Crystal, Space group, Theory, Unscreened plasma frequency [eV], Square root of the mean-square Fermi velocity [×10⁵ m/s], λ × ρ0 [×10⁻¹⁶ Ω m²], Minimum plasma energy ħω_p [eV], ħω_p (max) [eV], ρ × λ (best axis) [×10⁻¹⁶ Ω m²]
rhombohedral La4ON2, R-3m, r2SCAN+rVV10, 2.91, 4.33, 27.0, 1.81, 3.32, 20.4
Ca2Sc3Sn4, P21/c, r²SCAN, 0.89, 1.72, 122, 0.67, 1.06, 93.4
Pt8AuB5, C2/m, r²SCAN, 3.92, 6.27, 21.8, 3.77, 4.14, 19.6
hexagonal La3Pt2AgIn3, P-62m, r²SCAN, 3.32, 4.74, 23.3, 2.23, 4.81, 11.5